LaMg2P2 in P-3m1; r²SCAN, from the elastic constants; compressional wave speed in the polycrystal 6.12 km s⁻¹; S-wave velocity VS of the polycrystalline aggregate 3.63 km s⁻¹; Debye characteristic temperature from elastic data 423 K
MgGa2SiN4 in Pmn21; r²SCAN, from the elastic constants; compressional wave speed in the polycrystal 8.55 km s⁻¹; S-wave velocity VS of the polycrystalline aggregate 4.90 km s⁻¹; Debye characteristic temperature from elastic data 728 K